DFT results

At the r2SCAN level, hexagonal TlBa2PCl2 in No. 187 (-1.5% [1-100] uniaxial strain) (remark: without LO-TO splitting) shows a highest zone-center phonon of 252 cm-1.
At the r2SCAN level, orthorhombic GaIn5P2Sb4 in No. 25 shows a lattice constant a of 4.420 Å, a lattice constant b of 4.437 Å and a lattice constant c of 18.84 Å.